## RbPbGeO3F [P-6m2, no. 187]
r2SCAN results
unit cell volume (Z = 1): 140.5 Å³
volume per atom: 20.08 Å³

## intermetallic Fe5Pd [P6/mmm, no. 191]
r2SCAN results
cell volume: 80.58 Å³
number of formula units Z: 1
volume per atom: 13.43 Å³